Computed values

| formula | space group | system | functional | remark | result |
|---|---|---|---|---|---|
| ZnPdPt2O6 | Cmmm | electrons | r²SCAN with spin–orbit coupling | The undoped crystal's own electrons and holes change the coefficient by 10 μV/K or more up to 10¹⁹ per cm³ at 900 K, and the second set's often at heavier doping and lower temperature too. Those values, of which some even have their sign reversed, hang on the gap, and on giving electrons and holes the same relaxation time. r2SCAN usually makes a gap too narrow. HSE06 gives these bands a gap of 2.18 eV | (S²σ/τ)_max at T = 300 K 14 ×10¹⁰ W/(m K² s); (S²σ/τ)_max at T = 600 K 32 ×10¹⁰ W/(m K² s); (S²σ/τ)_max at T = 900 K 47 ×10¹⁰ W/(m K² s) |
| RuIn₃ | P4₂/mnm, no. 136 | (001) slab, terminated by a half layer of In over RuIn, from the bulk band edges | r2SCAN | - | conduction band minimum below the vacuum level 4.1 eV |
| Ca₂Pd₃AgSb₄ | P-4m2, no. 115 | Mössbauer hyperfine parameters of 121Sb | r2SCAN | - | average Mössbauer isomer shift (IS) referenced to InSb 0.19 mm/s |
| Ce₂Th₃O₉ | I-4m2, no. 119 | - | r²SCAN+U | - | calculated band gap 0.6 eV |
| Sr₂MnSn₂O₈ | C2/m, no. 12 | - | r²SCAN+U | - | isochoric specific heat capacity (298 K) 0.420 kJ/(kg K) |
| Cs2TiPo3O12 | R-3m | - | r2SCAN | - | E(VB) − E(VB−1) 0.08 eV |
| La₂MgIr₄Sb₃ | P-4m2, no. 115 | - | r2SCAN | - | ρλ product along the least favorable axis 32.3 ×10⁻¹⁶ Ω m² |
| Ga₂SbN₂As | P3m1, no. 156 | on the lattice of Ga2AlN2As | r²SCAN+D3(BJ) | - | electronic density of states near the Fermi level (within about 0.2 eV) 0.321 states/eV per atom |
| VZnAl2 | I4/mmm | - | r2SCAN | - | density 4.86 g cm⁻³; energy relative to competing phases 67 meV atom⁻¹; cohesive energy of the solid 3.53 eV atom⁻¹; Fermi-level density of states 0.36 per eV per atom |
| Zr5Ge2Sb | Fmmm | neutral Zr interstitial, 32-atom cell | PBEsol | - | electronic density of states near the Fermi level (within about 0.4 eV) 0.737 states/eV per atom |
| C₃H₁₂AlN | R3m, no. 160 | on the lattice of C3H12GaN | HSE06+BSE | - | ground-state direct-exciton binding energy 2.069 eV; lowest bright exciton energy 4.735 eV; n(589 nm) with excitonic effects 1.708 |
| Li2SrZn2Si2 | R-3m | - | PBEsol | - | calculated band gap 0.0 eV |